Simulation summary

NiCu3Al2 in Cmmm by r2SCAN => volume 12.1 Å3/atom
AuAg4Zn4 in I4/mmm by PBEsol => second-order elastic constant C33 118.4 GPa, second-order elastic constant C44 59.00 GPa, VRH Poisson's ratio 0.407, polycrystalline P-wave velocity 3.754 km s⁻¹, polycrystalline transverse sound velocity 1.488 km s⁻¹, Θ_D (elastic) 201.6 K
KCu2NbSe4 in Ama2, Cu on K's site, in the growth that favours it most by r2SCAN+rVV10 with HSE06 band edges => defect formation energy of the 0 charge state for E_F at the valence band edge 1.13 eV, defect formation energy of the -1 charge state for E_F at the valence band edge 3.23 eV, defect formation energy of the -2 charge state for E_F at the valence band edge 6.06 eV
NaAgGeS3 in Cc by r2SCAN => magnetic moment per atom 0.00 μ_B/atom
ZnO (zinc monoxide), complex of silicon substituting for zinc and interstitial hydrogen (Si(Zn)–H(i)) by HSE06 => binding energy (energy cost of separating the pair) for Si(Zn) (q = +2) + H(i) (q = +1) ⇌ (Si(Zn)-H(i)) (q = +3) -0.93 eV, binding energy (energy cost of separating the pair) for Si(Zn) (q = +2) + H(i) (q = +1) + 2 e⁻ ⇌ (Si(Zn)-H(i)) (q = +1) -0.43 eV
PrPt4B(10-10) in P6/mmm, Pr2Pt2-terminated, with PtB beneath and, on the other side, PtB-terminated, with 4 Pt beneath by r2SCAN => averaged surface energy E_surf 1.61 J m⁻², isotropic part of the mean tensile surface stress 2.2 N/m
ordered Y2Te0.5Se2.5 in C2/m by HSE06 => calculated minimum direct energy gap 0.83 eV, calculated band gap with SOC 0.72 eV, calculated spin-orbit-corrected direct band-gap energy 0.72 eV
MgFeIr6 in P4/mmm by r2SCAN => electric field gradient V_zz at Mg 0.16 ×10²¹ V/m², EFG asymmetry parameter η at the Mg site 0.17, absolute value of the nuclear quadrupole coupling constant of magnesium 0.782 MHz, highest NQR transition frequency for Mg 0.233 MHz, electric field gradient V_zz at Fe -0.67 ×10²¹ V/m²
Ag6SeSF2 in P1, electrons by HSE06+SOC => thermoelectric power (TEP) at 300 K with doping of 1e+18 per cubic centimetre -383 uV/K, thermoelectric power (TEP) at 300 K with doping of 1e+19 per cubic centimetre -194 uV/K, thermoelectric power (TEP) at 300 K with doping of 1e+20 per cubic centimetre -61 uV/K
CaNiGa2(001) in Cmcm, 17.2-Å-thick slab by HSE06 => work function φ 4.05 eV
Ba2LaRuO6 in R-3, +2% uniaxial strain along [11-20], other dimensions held by PET-OMat-S (machine-learned potential) (remark: not the ground state) => lowest Γ-point phonon frequency excluding acoustic modes (imaginary reported as negative) 33.08 cm-1
Ca2Pd2Si(010) in Fdd2, terminated by half a layer of Si, with Ca beneath by r2SCAN => work function φ 3.13 eV
zinc-blende ZnTe(100) covered by tetragonal TlInSe2(211) by r2SCAN+rVV10 with HSE06 band edges => valence band offset E_v(TlInSe2) − E_v(ZnTe) -0.557 eV, conduction band offset E_c(TlInSe2) − E_c(ZnTe) -1.64 eV
ordered Cs1.5Rb0.5NaBi in P3m1 by r2SCAN+rVV10 => volume 45.6 Å3/atom
Ag6TaVS8 in P-4m2 by r2SCAN+rVV10 and r2SCAN (remark: signs depend on the cell's orientation) => e15 coefficient -0.04 C/m2, e31 coefficient -0.04 C/m2
Bi6WO12 in R-3 by r2SCAN+rVV10 => volume 15.2 Å3/atom